a-Zr0.54La0.46O1.49N0.18 by r²SCAN+rVV10 (remark: a learned potential made the glass) => S_vib(300 K) 2.71 k_B per atom, phonon zero-point energy 59.1 meV per atom
amorphous Co69Fe17Ta14 by DFT (r2SCAN) (remark: a learned potential made the glass; some cells are partly ordered) => S_vib(300 K) 3.78 k_B per atom, phonon zero-point energy 34.5 meV per atom